r²SCAN run on AlB2O4(OH) (space group P21/c) finished: mass density = 3.28 g/cm³, energy relative to the most stable decomposition products = 42 meV/atom, cohesive energy = 6.11 eV per atom
r2SCAN+rVV10 run on C10H12I2N2 (space group P-1, No. 2) finished: average Bader volume per C atom = 10.5 Å3, average Bader volume per H atom = 4.9 Å3, average Bader volume per N atom = 12.4 Å3, average Bader volume per I atom = 52.9 Å3
r²SCAN run on AuMg5Y6 (space group Cmmm, No. 65) finished: electron occupation of the 4d subshell per yttrium atom = 2.4, occupied Y 4d band centre relative to E_F = -1.28 eV, electron occupation of the 5d subshell per gold atom = 9.6, occupied Au 5d band centre relative to E_F = -4.84 eV
r2SCAN+U run on perovskite europium manganite finished: D(E_F) = 0.91 per eV per atom
GGA-PBEsol run on Au5Mn (space group P-62m, No. 189) finished: K_0 = 158 GPa
r²SCAN run on W2MnMgO8 (space group P-1, No. 2), 2 + 2 superlattice (remark: not the ground state) finished: maximum site-projected spin moment = 4.257 Bohr magnetons
SevenNet-0 (machine-learned potential) run on ZnCuZr2 (space group P4/mmm, No. 123) (remark: doubtful: it relaxed to a cell whose proportions differ from the given one's by over 8%) finished: lowest ω_opt(Γ) (< 0 if imaginary) = 93.60 cm-1
r²SCAN run on KB3S5 (space group P1, No. 1), -1.2% uniaxial strain along [010] (remark: without LO-TO splitting) finished: highest-frequency Γ mode without LO–TO splitting = 971 cm-1
r2SCAN with HSE06 band edges run on scandium dihydride/gallium nitride (000-1) contact (remark: this method failed its lab check) finished: n-type SBH = -0.98 eV, p-type SBH = 4.13 eV
r²SCAN run on ScCa2LiSe4 (space group P2/m, No. 10) finished: conduction-band effective mass = 0.55 m_e
r²SCAN run on Mn3La11C18(01-12) slab (space group R-3, No. 148), LaC (out of La2C3) termination above LaC, C, LaC2 (out of La2C3) and C, from the bulk band edges finished: E_vac − E_CBM = 2.19 eV
DFT-LDA run on ordered Sr0.25Ca0.75Au (space group P3m1, No. 156) (remark: doubtful: it includes the strain energy of another functional's geometry) finished: formation enthalpy = -0.54 eV per atom
PET-OMat-S (machine-learned potential) run on AgMgBi (space group C2/m) finished: lowest ω_opt(Γ) (< 0 if imaginary) = 27.23 cm-1
r²SCAN run on ReWScRa4O12 (space group R3m, No. 160) finished: Sc-site V_zz = 0.80 ×10²¹ V/m², electric field gradient asymmetry η at the scandium nucleus = 0.00, magnitude of e²qQ/h at the Sc site = 4.26 MHz, position of the highest-frequency peak in the scandium NQR spectrum = 0.914 MHz, W-site V_zz = 8.30 ×10²¹ V/m², electric field gradient asymmetry η at the tungsten nucleus = 0.00
r2SCAN+SOC run on Ni4Ti2HfSb4 (space group I-42m, No. 121) (remark: The undoped crystal's own electrons and holes change the coefficient by 10 μV/K or more up to 10¹⁸ per cm³ at 600 K and up to 10¹⁹ at 900 K, and the second set's often at heavier doping and lower temperature too. Those values, of which some even have their sign reversed, hang on the gap, and on giving electrons and holes the same relaxation time. HSE06 gives these bands a gap of 0.88 eV) finished: σ/τ (undoped, 600 K) = 0.0097 ×10¹⁸ per Ω m s, σ/τ (undoped, 900 K) = 0.21 ×10¹⁸ per Ω m s
SevenNet-0 (machine-learned potential) run on NiMo8 (space group I4/mmm, No. 139) finished: G_H = 31.27 GPa, Young's modulus (Voigt–Reuss–Hill average) = 89.98 GPa, stiffness matrix element C11 = 292.3 GPa, stiffness matrix element C12 = 224.1 GPa, stiffness matrix element C13 = 217.9 GPa, stiffness matrix element C33 = 297.0 GPa